Computed values

Y2ZrGeSe6 in P2/c by r2SCAN+rVV10 → magnetic moment 0.00 μB/formula unit
βII-FeLi2SiO4 by r2SCAN meta-GGA → magnetic moment 0.00 μB/formula unit
hexagonal CrLaGe3 in P63/mmc, #194 by GGA-PBE (remark: other calculations of this phase find no net moment) → magnetic moment 1.31 μB/formula unit
rhombohedral Bi3Au2La5Sb2 in R3m, #160 by r2SCAN+D4 → magnetic moment 0.00 μB/formula unit
Ac2MgFeO6 in C2/m by r2SCAN+U → magnetic moment 4.0 μB/formula unit
cubic AmO in Fm-3m, #225 by r2SCAN meta-GGA (remark: the magnetic order is undecided) → magnetic moment 0.00 μB/formula unit
spinel CdCr2O4 in Fd-3m by rVV10 (remark: in its own antiferromagnetic order) → magnetic moment 0.00 μB/formula unit
BaAs2V2O8 in R-3 by r2SCAN meta-GGA → magnetic moment 0.00 μB/formula unit